DFT results

Q: What does r2SCAN give for CaBe2Ge2-type YIr$_2$Si$_2$?
A: The shear elastic modulus is 71 GPa and the Young's modulus is 190 GPa.

Q: What does r2SCAN give for Sc$_4$Zr$_2$Tc$_3$Al$_3$ in P$\bar{3}$m1, No. 164?
A: The shear elastic modulus is 50 GPa and the Young's modulus is 133 GPa.